First-principles data

Mn3Pd5Sn2 (space group R-3m, No. 166); r2SCAN meta-GGA; conventional cell volume (hexagonal axes, Z = 6): 963.6 Å³; volume per atom: 16.06 Å³
TbRu4P12 (space group Im-3, No. 204); r2SCAN meta-GGA; conventional cell volume (Z = 2): 521.9 Å³; volume per atom: 15.35 Å³